{"compound": "AlZn₃Rh₄", "space_group": "P4/mmm", "method": "DFT-r2SCAN", "formation energy relative to the convex hull [meV/atom]": 1, "energy of cohesion [eV per atom]": 4.37, "N(EF) [per eV per atom]": 0.36, "bare linear specific-heat coefficient γb [mJ/(mol K²)]": 6.80, "mass per unit volume [g/cm³]": 9.95}